Calculated properties

Tl2HgSiSe4 [I-42m] was studied in DFT-LDA, where its cell volume equals 400.0 Å³, its number of formula units Z equals 2 and its volume per atom equals 25.00 Å³.